According to DFT-LDA, cubic ScAlRu2 in Fm-3m has a unit cell volume (16 atoms) of 227.0 Å³.
At the PET-OMat-S (machine-learned potential) level, rock-salt GeSe in Fm-3m shows a cell volume of 182.3 Å³, a number of formula units Z of 4 and a volume per atom of 22.79 Å³.
At the GGA-PBEsol level, monoclinic SnSiGe2C in Cm shows a cell volume (20 atoms) of 383.9 Å³.
At the r²SCAN+rVV10 level, rhombohedral AgIn12Bi6 in R-3 shows a volume of the conventional unit cell (hexagonal axes) of 1653 Å³ and a number of formula units Z of 3.
At the PET-MAD-S 1.6 (machine-learned potential) level, tetragonal Zr2PdSb3 in P-4m2 shows a conventional cell volume of 135.8 Å³, a number of atoms in the cell of 6 and a volume per atom of 22.64 Å³.
According to r²SCAN, cubic Li3TaS4 in P-43m has a volume of the conventional unit cell of 223.5 Å³ and a number of formula units Z of 1.
At the r²SCAN level, orthorhombic TaNb4B6 in Cmmm shows a cell volume V of 236.9 Å³ and a number of atoms in the cell of 22.
According to r²SCAN, SrLa2O4 in Fd-3m has a unit-cell volume (Z = 8) of 1100 Å³ and a volume per atom of 19.64 Å³.